{"compound": "cubic Zn-In compound ZnIn2", "space_group": "No. 225", "method": "PET-OMat-S (machine-learned potential)", "unit-cell volume [Å³]": 296.7, "number of atoms in the cell": 12, "volume per atom [Å³]": 24.73}
{"compound": "cubic Al-Ru-Cu compound Al2RuCu", "space_group": "No. 225", "method": "vdW-DF2", "cell volume V [Å³]": 230.4, "number of atoms in the cell": 16, "volume per atom [Å³]": 14.40}
{"compound": "monoclinic GeSiO4", "space_group": "No. 3", "method": "DFT-PBEsol", "volume of the conventional unit cell (18 atoms) [Å³]": 237.0}
{"compound": "cubic Zr-Mo-Zn compound ZrMoZn4", "space_group": "No. 216", "method": "SevenNet-0 (machine-learned potential)", "unit-cell volume (24 atoms) [Å³]": 365.8}
{"compound": "Ta2Nb3N5", "space_group": "R-3m", "method": "PET-OMAD-S (machine-learned potential)", "conventional cell volume (hexagonal axes) [Å³]": 314.8, "number of formula units Z": 3}
{"compound": "trigonal potassium calcium cadmium fluoride (K3CaCd2F9)", "space_group": "No. 164", "method": "DFT-r2SCAN", "unit cell volume (15 atoms) [Å³]": 255.0}
{"compound": "cubic Co-Cu-Sn compound CoCu4Sn", "space_group": "No. 216", "method": "HSEsol", "remark": "not the ground state", "conventional cell volume [Å³]": 321.7, "number of formula units Z": 4}
{"compound": "OsSb2O7", "space_group": "P-1", "method": "r2SCAN+rVV10", "unit cell volume (20 atoms) [Å³]": 240.6, "volume per atom [Å³]": 12.03}
{"compound": "orthorhombic Ti-In compound Ti3In", "space_group": "No. 59", "method": "DFT-PBEsol", "unit-cell volume [Å³]": 140.2, "number of atoms in the cell": 8, "volume per atom [Å³]": 17.53}
{"compound": "hexagonal Ba-Ag-Bi compound BaAgBi", "space_group": "No. 187", "method": "PET-OMat-S (machine-learned potential)", "volume of the unit cell (Z = 1) [Å³]": 105.0, "volume per atom [Å³]": 35.01}
{"compound": "HfCuZn2", "space_group": "F-43m", "method": "HSE12", "unit cell volume (16 atoms) [Å³]": 245.5, "volume per atom [Å³]": 15.34}
{"compound": "cubic Rb3PTe4", "space_group": "No. 217", "method": "SevenNet-l3i5 (machine-learned potential)", "cell volume (16 atoms) [Å³]": 688.5}
{"compound": "rhombohedral MgZn4S3Te2", "space_group": "No. 160", "method": "PET-OMat-S (machine-learned potential)", "unit cell volume (hexagonal axes) [Å³]": 735.4, "number of formula units Z": 3}
{"compound": "tetragonal barium iron selenide (BaFe2Se4)", "space_group": "No. 87", "method": "DFT-PBEsol", "remark": "not the ground state; doubtful", "unit cell volume (14 atoms) [Å³]": 309.0}
{"compound": "Mn5GeO12", "space_group": "Cmmm", "method": "r2SCAN+U", "volume of the conventional unit cell (Z = 2) [Å³]": 333.4, "volume per atom [Å³]": 9.260}
{"compound": "orthorhombic lanthanum lutetium telluride (LaLuTe3)", "space_group": "No. 62", "method": "r2SCAN+rVV10", "unit cell volume [Å³]": 662.6, "number of atoms in the cell": 20, "volume per atom [Å³]": 33.13}
{"compound": "InN", "space_group": "F-43m", "method": "AM05", "cell volume [Å³]": 124.0, "number of formula units Z": 4, "volume per atom [Å³]": 15.49}
{"compound": "monoclinic rubidium tin chloride (RbSnCl3)", "space_group": "No. 11", "method": "DFT-PBEsol", "cell volume (Z = 2) [Å³]": 322.2, "volume per atom [Å³]": 32.22}
{"compound": "cubic Ru-Pt-Ga-Al compound RuPtGaAl", "space_group": "No. 216", "method": "DFT-HSE06", "cell volume [Å³]": 218.6, "number of formula units Z": 4}
{"compound": "rhombohedral mercury hafnium oxide (HgHfO3)", "space_group": "No. 167", "method": "DFT-PBEsol", "unit cell volume (hexagonal axes, Z = 6) [Å³]": 387.9, "volume per atom [Å³]": 12.93}
{"compound": "orthorhombic tungsten cobalt boride (WCoB)", "space_group": "No. 62", "method": "DFT-r2SCAN", "volume of the unit cell [Å³]": 121.0, "number of formula units Z": 4}
{"compound": "AuBi3O6", "space_group": "P2/m", "method": "DFT-r2SCAN", "cell volume V [Å³]": 154.9, "number of formula units Z": 1}
{"compound": "trigonal Ag-Cu-In compound Ag2CuIn", "space_group": "No. 156", "method": "RPBE", "volume of the unit cell [Å³]": 75.60, "number of atoms in the cell": 4}
{"compound": "hexagonal yttrium zinc germanide (Y2Zn6Ge3)", "space_group": "No. 189", "method": "DFT-r2SCAN", "volume of the unit cell (Z = 1) [Å³]": 195.8, "volume per atom [Å³]": 17.80}